Cs2KBaPb2Po(CO3)2F3 in P3m1 was studied in r²SCAN, where its total magnetic moment equals 0.00 μB/formula unit.
the potassium lead neptunium chloride KPbNpCl6 in P-31c was studied in r²SCAN+rVV10, where its total magnetic moment equals 0.00 μB per formula unit.